Simulation summary

formula & space group & system & method & remark & maximum zone-center phonon frequency (no LO-TO splitting) [1/cm] \\
\hline
Ga$_{2}$NSb & Pmc2$_{1}$ & under an applied pressure of 4 GPa & PBEsol & without LO-TO splitting & 586 \\
Ag$_{3}$TiSe$_{4}$ & P$\bar{4}$3m & - & r2SCAN+rVV10 & has imaginary modes; without LO-TO splitting & 318 \\